ordered ZrGa0.5Al1.5 [P63/mmc]
functional: r²SCAN
cell volume (12 atoms): 208.7 Å³

Ag10PtAu [Fmmm]
functional: PET-OMat-S (machine-learned potential)
cell volume (48 atoms): 842.4 Å³
volume per atom: 17.55 Å³

BaMgPdPtO6 [P-31m]
functional: r²SCAN
cell volume: 295.8 Å³
number of atoms in the cell: 20
volume per atom: 14.79 Å³

osarsite (OsAsS) [P21/c]
functional: r²SCAN+rVV10
cell volume (12 atoms): 195.2 Å³
volume per atom: 16.27 Å³